compound  symmetry  system  measured  functional  remark  result
Ti  P6/mmm  +2.4% uniaxial strain along [1-100], other dimensions held  -  spline MEAM (force field)  without LO-TO splitting  highest optical phonon frequency at Γ 210 cm-1
non-crystalline tantalum aluminum bismuth oxide (Ta0.59Al0.28Bi0.13O2.09)  -  -  -  r2SCAN+rVV10  a learned potential made the glass  specific mass 6.70 g/cm3
Y2OCl3  C2/m  -  -  r2SCAN+rVV10  -  energy above hull (E_hull) 0.0 meV/atom; cohesive energy 5.56 eV atom⁻¹; volumetric mass density 3.83 g/cm3
tetragonal calcium titanium trioxide  -  -  CaTiO3 (perovskite, Pnma): density 4 g/cm³ (specific gravity)  r²SCAN  -  volumetric mass density 4.04 g/cm3
Rh2O3(II)-type gallium sesquioxide  -  chromium on the gallium site (CrGa), under the most favorable growth conditions for the defect  -  r2SCAN with HSE06 band edges  -  formation energy in the +3 charge state with the Fermi level at the valence band maximum -3.48 eV
hafnium indium carbide MAX phase (10-11)  -  -  -  r2SCAN+rVV10  -  surface energy 2.33 J/m^2
Cd(OH)Cl  P63mc  -  -  r2SCAN+rVV10  -  m_e* 0.33 m0
Ca3RuN3  Cmcm  -  -  r²SCAN  -  Curie–Weiss temperature -122 K